Simulation summary

SnS2 in R-3m, Sm on Sn's site, site 6c at 0 0 0.44 | r²SCAN+rVV10 with HSE06 band edges (remark: further charges may be stable) | unpaired electrons outside 4f shells (charge 0) 1 | unpaired electrons outside 4f shells (charge -1) 0.00
rhombohedral ordered InP0.5As0.5 in R3m, #160 | N12 | lowest optical phonon at the zone centre (negative if imaginary) 40.38 cm⁻¹
KTlCoCl4 in P21/m | r²SCAN+U+rVV10 | energy above hull 16 meV/atom | density 3.81 g/cm³ | formation energy with spin-orbit coupling -1.400 eV/atom
monoclinic Ag2In4Ga in C2/m, #12 | DFT-r2SCAN | bulk modulus 55 GPa
monoclinic SrSiO3(10-1) with a tetragonal TaTe4(100) overlayer | r²SCAN+rVV10 (remark: this method failed a lab check: work of separation) | work of separation 0.36 J/m²
monoclinic NpS2Cl2 in C2/m, #12, 237Np Mössbauer effect | r²SCAN+rVV10 | isomer shift against NpAl2 (Np) 6 mm/s
Cd(C2H6OS)2(SCN)2 in P-1 | r²SCAN+rVV10 | energy above hull 238 meV/atom | cohesive energy 4.04 eV/atom | density 1.98 g/cm³
monoclinic K3AmO4 in P2/c, #13 | DFT-r2SCAN | electron effective mass 6.20 m_e
LiAuP2 in C2/m, Sb substituting for P, 5% Sb | PBE0+SOC | calculated widest gap near the Fermi level 1.406 eV | calculated gap between filled and empty levels 1.406 eV
In4Pd4BiSb3 in P-43m | DFT-HSE06 | lowest optical phonon at the zone centre (negative if imaginary) 57.48 cm⁻¹
orthorhombic BaSnBi2 in Cmcm, #63 | r²SCAN+rVV10 | shear modulus 8.9 GPa | Young's modulus 24.9 GPa | Poisson ratio 0.39 | density 8.11 g/cm³ | hydrostatic bulk modulus 38.4 GPa | universal anisotropy index 2.7
orthorhombic LaPd5In2 in Immm, #71 | DFT-r2SCAN | elastic constant (C44) 27.4 GPa | elastic constant (C55) 1.2 GPa | elastic constant (C66) 27.9 GPa
ScAgGe2 in P4/mmm | DFT-r2SCAN | colour CIELAB (L*) 83 | colour CIELAB (a*) 0.00 | colour CIELAB (b*) 0.00 | colour CIELAB (C*) 0.00
orthorhombic BaAg2GeSe4 in I222, #23, Sb_Ge, in the growth that favours it most | r²SCAN+rVV10 with HSE06 band edges | formation energy with Fermi level at valence band top (charge -1) 1.16 eV
tetragonal Ba2ZnN2(110) on top of tetragonal ZnSnP2(101) | r²SCAN+rVV10 with HSE06 band edges | valence offset (film less substrate) -0.548 eV | conduction offset (film less substrate) -1.08 eV
orthorhombic BaAg2TeSe4 in I222, #23 | r²SCAN+rVV10 | states at Fermi level with spin-orbit coupling 0.03 per eV per atom
orthorhombic BaPb3Se4 in Cmmm, #65, on the lattice of SrPb3Se4 | DFT-PBEsol | lowest optical phonon at the zone centre (negative if imaginary) 34.12 cm⁻¹
ScZrTi2P2 in I4mm | DFT-r2SCAN | plasma frequency 2.63 eV | rms Fermi velocity 2.81 ×10⁵ m/s | resistivity times mean free path 21.3 ×10⁻¹⁶ Ω m² | lowest plasma frequency 1.99 eV | highest plasma frequency 2.89 eV | resistivity times mean free path along best axis 18.1 ×10⁻¹⁶ Ω m²
gamma-FeO(OH) in Cmc21, at 600 K | r²SCAN+U+rVV10 | cubic forces at classical thermal displacements percent of harmonic 27 | four phonon percent of heat carrying phonons scattering 13 | tunnelling percent of conductivity 6
CsK2IrH6 in Fm-3m | r²SCAN shifted to the HSE06 gap | refractive index at long wavelengths 1.84 | electronic permittivity 3.39 | refractive index at 589 nm 1.89 | Abbe number 25 | onset of direct absorption at 1 per μm 4.98 eV | calculated onset above band gap 0.25 eV
monoclinic RbTl2UTe4 in P2/m, #10 | r²SCAN+rVV10 | sizes of spin moments (with spin-orbit coupling, U) 1.95 μB
RuWO5 in Amm2 | DFT-PBEsol | elastic Debye temperature 528.8 K
ZnSc2O4 in Fd-3m, temperature: 300 | Boltzmann equation in r²SCAN | mean lattice thermal conductivity in r2SCAN at 300 K 15.2 W/(m K) | lattice thermal conductivity in its worst direction at 300 K by the Boltzmann equation in r2SCAN 15.17 W/(m K) | ratio of the best direction's lattice thermal conductivity to the worst's at 300 K by the Boltzmann equation in r2SCAN 1.00 | mean width of the phonons, as a share of their frequency, at 300 K by the Boltzmann equation in r2SCAN 1.76 % | share of the lattice thermal conductivity that is tunnelling between modes at 300 K by the Boltzmann equation in r2SCAN 3.58 %
Na6MgBr8 in Fm-3m | DFT-HSE06 | calculated least direct gap 5.55 eV | calculated band gap with spin-orbit coupling 5.36 eV | calculated least direct gap with spin-orbit coupling 5.36 eV